Computed values

Compound, Symmetry, Method, Result
hexagonal Li-Mg-Pt compound LiMgPt4, P-6, GGA-PBEsol, density of states within about 0.2 eV of the Fermi level 0.471 states/eV per atom
monoclinic Ga2NbSbO8, P2, r2SCAN meta-GGA, density-of-states mass of the electrons 0.72 mₑ; electron mass in the lightest direction 0.43 mₑ; electron mass in the heaviest direction 1.26 mₑ; electrons' distance to the next band at their edge 0.77 eV; density-of-states mass of the holes 13.58 mₑ; hole mass in the lightest direction 2.61 mₑ
monoclinic TlBrF4, P2_1/c, r²SCAN+rVV10, density 5.76 g/cm³; energy above competing phases 119 meV/atom; cohesive energy 2.70 eV/atom
"post-anneal Si (34 nm layer with [P] = 1×10²¹ cm⁻³, substrate [B] = 5×10¹⁸ cm⁻³, T = 1130 °C, t = 0.003 s)", -, PBEsol, drive-in 2.13 nm; sheet resistance 153 Ω/sq; slope at the junction 0.470 nm/decade; active dopant at the surface 30.6 10¹⁹ cm⁻³